Simulation summary

DFT (r2SCAN) gives Sc2Pt4GeSi in Amm2, No. 38 a mean net atomic charge of Sc from Bader analysis of 1.70 e, a mean net atomic charge of Pt from Bader analysis of -1.14 e, a mean net atomic charge of Ge from Bader analysis of 0.28 e and a mean net atomic charge of Si from Bader analysis of 0.88 e. DFT (r2SCAN) gives cubic Sc2O3 in Ia-3 a mean net atomic charge of Sc from Bader analysis of 2.09 e and a mean net atomic charge of O from Bader analysis of -1.40 e. DFT (r2SCAN) predicts that CaSiN2 (calcium silicon nitride) in Pna21, No. 33 has a mean net atomic charge of Ca from Bader analysis of 1.49 e, a mean net atomic charge of Si from Bader analysis of 3.16 e and a mean net atomic charge of N from Bader analysis of -2.32 e. r2SCAN+rVV10 predicts that CsBiSnTe3 in P21/m, No. 11 has a mean net atomic charge of Cs from Bader analysis of 0.77 e, a mean net atomic charge of Bi from Bader analysis of 0.87 e, a mean net atomic charge of Sn from Bader analysis of 0.50 e and a mean net atomic charge of Te from Bader analysis of -0.72 e. r2SCAN+U gives Na2Ni3O5 in P-1, No. 2 a mean net atomic charge of Na from Bader analysis of 0.86 e, a mean net atomic charge of Ni from Bader analysis of 1.36 e and a mean net atomic charge of O from Bader analysis of -1.16 e. DFT (r2SCAN) gives Sr2In3Sn3 in Pmmm a mean net atomic charge of Sr from Bader analysis of 1.27 e, a mean net atomic charge of In from Bader analysis of -0.25 e and a mean net atomic charge of Sn from Bader analysis of -0.60 e. r2SCAN+rVV10 predicts that TlCeAlS4 in P21/m, No. 11 has a mean net atomic charge of Tl from Bader analysis of 0.70 e, a mean net atomic charge of Ce from Bader analysis of 1.98 e, a mean net atomic charge of Al from Bader analysis of 2.34 e and a mean net atomic charge of S from Bader analysis of -1.26 e. r2SCAN+rVV10 gives SrTe2F10 in C2/c a mean net atomic charge of Sr from Bader analysis of 1.79 e, a mean net atomic charge of Te from Bader analysis of 2.80 e and a mean net atomic charge of F from Bader analysis of -0.74 e. r2SCAN+rVV10 predicts that C15H15N5O2 in P-1, No. 2 has a mean net atomic charge of C from Bader analysis of 0.32 e, a mean net atomic charge of H from Bader analysis of 0.29 e, a mean net atomic charge of O from Bader analysis of -1.27 e and a mean net atomic charge of N from Bader analysis of -1.31 e. DFT (r2SCAN) gives Sc3InO2 in Pmmn, No. 59 a mean net atomic charge of Sc from Bader analysis of 1.63 e, a mean net atomic charge of In from Bader analysis of -2.00 e and a mean net atomic charge of O from Bader analysis of -1.45 e. DFT (r2SCAN) gives ScAg2Ga2 in R-3m, No. 166 a mean net atomic charge of Sc from Bader analysis of 1.48 e, a mean net atomic charge of Ag from Bader analysis of -0.44 e and a mean net atomic charge of Ga from Bader analysis of -0.30 e. r2SCAN+rVV10 predicts that KTcCl5 in P-1, No. 2 has a mean net atomic charge of K from Bader analysis of 0.88 e, a mean net atomic charge of Tc from Bader analysis of 1.70 e and a mean net atomic charge of Cl from Bader analysis of -0.52 e. r2SCAN+rVV10 gives C6H5Ag2BrO5S in P21/c, No. 14 a mean net atomic charge of Ag from Bader analysis of 0.68 e, a mean net atomic charge of H from Bader analysis of 0.32 e, a mean net atomic charge of C from Bader analysis of 0.05 e, a mean net atomic charge of O from Bader analysis of -1.33 e, a mean net atomic charge of S from Bader analysis of 3.37 e and a mean net atomic charge of Br from Bader analysis of -0.03 e. DFT (r2SCAN) gives Y3AuGa12 in P4/mmm, No. 123 a mean net atomic charge of Y from Bader analysis of 1.51 e, a mean net atomic charge of Au from Bader analysis of -0.81 e and a mean net atomic charge of Ga from Bader analysis of -0.31 e. DFT (r2SCAN) gives LaMgSi2 in I41/amd, No. 141 a mean net atomic charge of La from Bader analysis of 1.41 e, a mean net atomic charge of Mg from Bader analysis of 1.35 e and a mean net atomic charge of Si from Bader analysis of -1.38 e. DFT (r2SCAN) gives AgBiS2 (silver bismuth sulfide) in I41/amd, No. 141 a mean net atomic charge of Ag from Bader analysis of 0.47 e, a mean net atomic charge of Bi from Bader analysis of 1.37 e and a mean net atomic charge of S from Bader analysis of -0.92 e. r2SCAN+rVV10 gives GeP (germanium phosphide) in R-3m, No. 166 a mean net atomic charge of Ge from Bader analysis of 0.52 e and a mean net atomic charge of P from Bader analysis of -0.52 e. r2SCAN+rVV10 gives Cs2CuPS4 in Fddd a mean net atomic charge of Cs from Bader analysis of 0.83 e, a mean net atomic charge of Cu from Bader analysis of 0.47 e, a mean net atomic charge of P from Bader analysis of 1.52 e and a mean net atomic charge of S from Bader analysis of -0.91 e. DFT (r2SCAN) predicts that MgAg2Zn2 in C2/m, No. 12 has a mean net atomic charge of Mg from Bader analysis of 1.58 e, a mean net atomic charge of Ag from Bader analysis of -0.67 e and a mean net atomic charge of Zn from Bader analysis of -0.11 e. DFT (r2SCAN) predicts that Rh4Si3P in Pm, No. 6 has a mean net atomic charge of Rh from Bader analysis of -0.64 e, a mean net atomic charge of Si from Bader analysis of 0.87 e and a mean net atomic charge of P from Bader analysis of -0.06 e. r2SCAN+U predicts that Rb2KCeCl6 in P21/c has a mean net atomic charge of Rb from Bader analysis of 0.88 e, a mean net atomic charge of K from Bader analysis of 0.86 e, a mean net atomic charge of Ce from Bader analysis of 2.09 e and a mean net atomic charge of Cl from Bader analysis of -0.79 e. r2SCAN+U predicts that BaZnCoF6 in C2/c, No. 15 has a mean net atomic charge of Ba from Bader analysis of 1.77 e, a mean net atomic charge of Zn from Bader analysis of 1.51 e, a mean net atomic charge of Co from Bader analysis of 1.54 e and a mean net atomic charge of F from Bader analysis of -0.80 e. DFT (r2SCAN) predicts that Zr2Pd3Au in P4mm has a mean net atomic charge of Zr from Bader analysis of 1.77 e, a mean net atomic charge of Pd from Bader analysis of -0.86 e and a mean net atomic charge of Au from Bader analysis of -0.96 e. DFT (r2SCAN) predicts that Mg4Rh2Bi5 in P2/m, No. 10 has a mean net atomic charge of Mg from Bader analysis of 1.55 e, a mean net atomic charge of Rh from Bader analysis of -1.89 e and a mean net atomic charge of Bi from Bader analysis of -0.48 e.